| crystal | space group | functional | cell volume [Å³] | number of formula units Z |
|---|---|---|---|---|
| Mg2Ti3O8 | P63mc | r2SCANh | 281.1 | 2 |